We ran r2SCAN on CuSbF6 (copper(I) hexafluoroantimonate) (P-31c) and found that its minimum antimony–fluorine bond distance d_min is 1.94 Å and its minimum copper–fluorine bond distance d_min is 2.13 Å.
We ran r2SCAN on CaMg14Sn (Amm2) and found that its 5s-projected electron count per Sn site in the occupied bands is 1.8, its occupied Sn 5s band center relative to the Fermi level is -7.35 eV, its 5p-projected electron count per Sn site in the occupied bands is 4.2 and its occupied Sn 5p band center relative to the Fermi level is -2.56 eV.